Formula; Symmetry; System; Functional; Remark; Result; experimental value
orthorhombic Br5 Fr1 Tl4; Immm, No. 71; -; r2SCAN+rVV10; -; "electron effective mass m_e* along the a direction 0.40 mₑ; effective mass of electrons along the crystallographic b axis 0.42 mₑ; conduction-band effective mass along c 0.80 mₑ"; -
hexagonal Al3 Cu2 Hf3 Ni1; P-62m, No. 189; -; r2SCAN meta-GGA; -; Fermi-level density of states 0.39 per eV per atom; -
cubic bismuth orthogermanate; I-43d, No. 220; electrons as charge carriers; r2SCAN + spin-orbit coupling; -; "(PF/τ)_max (300 K) 10 ×10¹⁰ W/(m K² s); (PF/τ)_max (600 K) 12 ×10¹⁰ W/(m K² s); (PF/τ)_max (900 K) 13 ×10¹⁰ W/(m K² s)"; -
cubic Ge3 Np1; Pm-3m, No. 221; -; r2SCAN meta-GGA; -; Np spin moment magnitude (with SOC) 3.14 μ_B; -
Bi2Sb6Te9; R-3m, No. 166; random solid solution; r2SCAN+rVV10; -; "alloy mixing energy E_mix 1.0 meV per atom; regular solution parameter Ω 0.011 eV per shared site; D_calc 6.76 g cm⁻³; excess volume relative to Vegard's law 0.2 %"; -
InSbTe3; R3m; -; optB88-vdW; -; lowest optical phonon frequency at Γ (imaginary shown as negative) 45.08 cm^-1; -
monoclinic F7 Sn1 Y1; P21/c, No. 14; hydrogen interstitial (H_i), growth conditions giving the lowest defect formation energy; r2SCAN with HSE06 band edges; -; defect formation enthalpy with the Fermi energy at midgap 0.44 eV; -
BaZnSnS4; Fdd2; -; r2SCAN+rVV10 and r2SCAN; signs depend on the cell's orientation; "piezoelectric stress coefficient e15 -0.03 C/m2; piezoelectric stress coefficient e24 -0.01 C/m2; piezoelectric stress coefficient e31 0.06 C/m2; piezoelectric stress coefficient e32 -0.01 C/m2; piezoelectric stress coefficient e33 -0.03 C/m2"; -
In6Ga; C2/m; -; r2SCAN meta-GGA; elastically unstable; "stiffness coefficient c44 -0.9 GPa; stiffness coefficient c55 19.2 GPa; stiffness coefficient c66 1.0 GPa; stiffness coefficient c15 5.0 GPa; stiffness coefficient c25 10.6 GPa; stiffness coefficient c35 -11.8 GPa"; -
orthorhombic Co2 F2 O3 Te1; Pnma, No. 62; -; r2SCAN+U; -; "D_calc 5.47 g cm⁻³; formation energy with respect to competing phases -21 meV per atom"; -
cubic Nb1 W1; Fd-3m, No. 227; -3% [001] uniaxial strain; PET-OMat-S (machine-learned potential); -; "E_strained − E_unstrained 11.27 meV per atom; uniaxial stress (+ tensile, − compressive) -7.286 GPa"; -
ScTaAl2; P4/mmm; -; r2SCAN meta-GGA; -; "R(450 nm) 51 %; R(550 nm) 51 %; R(633 nm) 54 %; R(650 nm) 53 %"; -
monoclinic Lu2 S1 Se2; C2, No. 5; -; r2SCAN meta-GGA; -; formation energy -2.16 eV atom⁻¹; -
monoclinic Ca4 Cu1; C2/m, No. 12; -; r2SCAN meta-GGA; -; "Cu–Cu nearest-neighbor distance 2.48 Å; Ca–Cu nearest-neighbor distance 3.01 Å"; -
a-Al–Si–O–N (40.1 at.% Al, 2.6 at.% Si, 41.3 at.% O and 16 at.% N); -; -; r2SCAN+rVV10; a learned potential made the glass; material density 3.08 g cm⁻³; -
tetragonal Ba1 Ga1 Ru1 Zn2; P4/mmm, No. 123; -; r2SCAN meta-GGA; -; "main component V_zz of the EFG tensor at Ba -0.06 ×10²¹ V/m²; electric field gradient asymmetry η at the barium nucleus 0.00; size of the Ba NMR quadrupolar coupling C_Q 0.343 MHz; highest pure quadrupole resonance frequency of barium 0.171 MHz; main component V_zz of the EFG tensor at Ru 0.43 ×10²¹ V/m²; electric field gradient asymmetry η at the ruthenium nucleus 0.00"; -
Im-3m K(100) on top of P2/c YTaO4(001); -; -; r2SCAN+rVV10; this method failed a lab check: work of separation; W_sep 0.433 J/m2; -
tetragonal Ru1 Zn1 Zr2; P4/mmm, No. 123; -; r2SCAN meta-GGA; metallic, and in good metals electrons carry most of the heat; "Wiedemann–Franz estimate of κ_e at room temperature 27 W/(m·K); bulk/shear modulus ratio 2.32; longitudinal sound velocity v_L 5.33 km s⁻¹; shear wave velocity 2.79 km s⁻¹; mean sound velocity v_m 3.12 km s⁻¹; Debye temperature T_D 355 K; minimum phonon thermal conductivity 0.89 W/(m·K)"; -
WZr on a HfO2 substrate; -; -; r2SCAN with HSE06 band edges; "a learned potential made the glass; doubtful"; φ_Bp 4.353 eV; -
Pm-3n Nb3Au(100) on Pnma P2O5(100); -; -; r2SCAN+rVV10; -; "shortest nearest-neighbor distance across the interface 2.27 Å; interfacial dipole energy 0.58 eV"; -
Ti3Pt5 on diamond(001); -; -; r2SCAN meta-GGA; -; interfacial energy 3.94 J/m2; -
Fe7Si; I4/mmm; -; PET-OMat-S (machine-learned potential); without LO-TO splitting; ω_max(Γ) 338 cm^-1; -
C18H20Cu2I2N2O4S2; P-1; -; r2SCAN+rVV10; -; volume 10.7 Å³ per atom; -
CAuClSe; Cmcm; -0.5% biaxial strain in the (010) plane; SevenNet-0+D3(BJ) (machine-learned potential); doubtful: it relaxed to a cell whose proportions differ from the given one's by over 8%; "E_strained − E_unstrained 0.102 meV per atom; ⟨σ_∥⟩ (tension positive) -0.098 GPa"; -
rhombohedral P2 Se6 Si1; R3, No. 146; (0001) surface plane, 3 Se termination above P, from the bulk band edges; HSE06 hybrid DFT; -; surface electron affinity (EA) 4.46 eV; -
Na2UO4; Pbam; -; r2SCANh; -; "calculated smallest valence-to-conduction band separation at the same k-point 3.24 eV; calculated band gap in the presence of spin-orbit coupling 2.93 eV; D_calc 6.02 g cm⁻³; formation energy with respect to competing phases -25 meV per atom"; Na2UO4 (phase not stated): density = 5.51 g/cm³
Fm-3m Cu(111) on Pbca ZnAs(001), fit 3; -; -; r2SCAN+rVV10; -; "shortest nearest-neighbor distance across the interface 2.39 Å; interfacial dipole energy 0.298 eV"; -
monoclinic Ni1 W1; P21/m, No. 11; -; r2SCAN meta-GGA; -; "mean W Bader volume 14.7 Å3; mean Ni Bader volume 11.4 Å3"; -
orthorhombic Mg2 Ni2 Y5; Cmce, No. 64; -; r2SCAN meta-GGA; -; "Ni–Ni nearest-neighbor distance 2.40 Å; Y–Ni nearest-neighbor distance 2.86 Å; Y–Mg nearest-neighbor distance 3.30 Å"; -
monoclinic Al2 Fe1 I8; C2/m, No. 12; -; HSE06 hybrid DFT; -; "calculated smallest valence-to-conduction band separation at the same k-point 3.28 eV; calculated band gap in the presence of spin-orbit coupling 3.03 eV"; -
Mg3IrAl3Si2; P-62m; -; r2SCAN meta-GGA; -; "mean Bader effective charge Q_B of Mg 1.62 e; mean Bader effective charge Q_B of Ir -4.48 e; mean Bader effective charge Q_B of Al 1.69 e; mean Bader effective charge Q_B of Si -2.71 e"; -
R32 Ni3Se2(01-12) on R-3c GaF3(10-14); -; -; r2SCAN+rVV10 with HSE06 band edges; this method failed a lab check: a barrier's change between two metals on one substrate; "φ_Bn 1.41 eV; φ_Bp 6.35 eV"; -